Calculated properties

According to DFT-HSE06, monoclinic cesium magnesium cobalt hydride Cs₃Mg₂CoH₉ (No. 12) has a magnitude of the largest Co magnetic moment within atomic spheres of 0.71 Bohr magnetons.
According to DFT-r2SCAN, the orthorhombic Ta-W-Ir compound Ta₃WIr₄ (112) surface (No. 47) (outermost layer Ta₃WIr₄, subsurface Ta₃WIr₄) has a perpendicular relaxation of the outermost tantalum atoms away from the slab's central plane of 0.04 Å and a perpendicular relaxation of the outermost tungsten atoms away from the slab's central plane of 0.00 Å.
According to DFT-HSE06, triclinic Co₂As₂O₇ (No. 2) has a calculated direct gap E_g^dir of 3.52 eV.
At the r2SCAN+rVV10 level, a TbN(100)/NbFeSb(110) stack shows a work of separation W_sep of 1.72 J m⁻², a shortest distance across the interface of 2.06 Å and a potential step due to the interface dipole of -1.21 eV.